DFT results

r²SCAN+rVV10 gives ClI2Rb3 [P-3m1] an energy above the ground-state hull of 13 meV per atom, a cohesive energy per atom of 3.01 eV/atom, a mass per unit volume of 3.46 g/cm³ and a ΔEf with SOC of -1.878 eV/atom.